Simulation summary

* molybdenum diarsenide (MoAs₂) [Pa-3]: vdW-DF-C09 (remark: doubtful: it includes the strain energy of another functional's geometry) ΔE relative to C2/m 653.6 meV per atom